First-principles data

r2SCAN gives a dilute boron substitutional on germanium in ZrGe2 (space group Cmcm) (remark: with a chemical potential of -0.13 eV for the replaced atom) a solution energy relative to the elemental solute of 0.70 eV.